With optB88-vdW, we obtain for 1T-TiSe2 (P-3m1) a volume of the unit cell of 66.42 Å³, a number of formula units Z of 1 and a volume per atom of 22.14 Å³.
With r²SCAN+U, we obtain for Be2CoF6 (C2/c) a unit-cell volume (Z = 4) of 404.3 Å³.
With PBEsol, we obtain for Nb3Te4 (P63/m) a cell volume V of 351.0 Å³, a number of formula units Z of 2 and a volume per atom of 25.07 Å³.
With optB88-vdW, we obtain for HfTaW2O8 (P-1) a unit cell volume (Z = 1) of 142.3 Å³.
With PET-OMat-S (machine-learned potential), we obtain for WSiC2 (P3m1) a volume of the conventional unit cell (Z = 4) of 186.6 Å³ and a volume per atom of 11.66 Å³.
Calculations on Sr4SnSiO8 (F222) with r2SCAN yield a unit-cell volume of 924.9 Å³ and a number of atoms in the cell of 56.
With r2SCAN, we obtain for WC (P63mc) a unit cell volume (8 atoms) of 101.6 Å³.
Calculations on SrCu2O4 (I41/amd) with HSE06 yield a unit cell volume of 390.6 Å³, a number of formula units Z of 4 and a volume per atom of 13.95 Å³.